First-principles data

AgBaCuS4V [C2] was studied in DFT (PBEsol) (remark: doubtful: the cell and its end members may not have kept one structure), where its energy of mixing from BaAg2VS4 and BaCu2VS4 in the I222 structure equals -3.149 meV/atom.